Crystal; Symmetry; Method; Result
Ca2ZnAs2; Ibam, no. 72; DFT-r2SCAN; B_0 56 GPa
Na5InO4; Pbca, no. 61; DFT-r2SCAN; "energy above hull (E_hull) 0.0 meV per atom; cohesive energy (E_coh) 3.48 eV per atom; volumetric mass density 3.24 g cm⁻³"